Simulation summary

Formula	Symmetry	Case	Functional	Core-electron binding energy (CEBE) measured from the Fermi level [eV]	Core-level binding energy shift [eV]	Initial-state shift [eV]	Final-state part of the XPS binding energy shift [eV]
YCuSb2	P4/nmm	Y 3d core level, reference: yttrium, in space group 194	DFT-r2SCAN	156.69	0.89	0.66	0.23
Ga8Fe2La	Pbam, #55	Ga 2p core-level photoemission, reference: gallium, in space group 64	DFT-r2SCAN	1116.41	0.01	-0.07	0.08